Calculated properties

We ran optB88-vdW on STe2 (Fmmm, No. 69) and found that its unit-cell volume is 373.0 Å³ and its number of formula units Z is 4.
We ran r²SCAN+rVV10 on Ag3SrAs2 (C2/m, No. 12) and found that its unit cell volume is 254.4 Å³ and its number of formula units Z is 2.
When PtFeRe (P3m1, No. 156) is calculated with PBEsol (remark: not the ground state), the cell volume is 40.42 Å³ and the number of atoms in the cell is 3.
When SnAu6Sr12 (Im-3, No. 204) is calculated with r²SCAN, the unit cell volume (Z = 2) is 1357 Å³.
We ran PBEsol on YAg7O12 (Im-3) and found that its unit-cell volume is 469.8 Å³, its number of atoms in the cell is 40 and its volume per atom is 11.75 Å³.
When AlTa2C MAX phase (P63/mmc, No. 194) is calculated with r²SCAN, the volume of the unit cell (Z = 2) is 114.1 Å³ and the volume per atom is 14.26 Å³.
When Ce6CoBr10 (P-1) is calculated with r²SCAN+rVV10, the volume of the unit cell is 565.6 Å³, the number of formula units Z is 1 and the volume per atom is 33.27 Å³.
When In3P2As (Imm2, No. 44) is calculated with PBEsol, the conventional cell volume is 315.5 Å³ and the number of atoms in the cell is 12.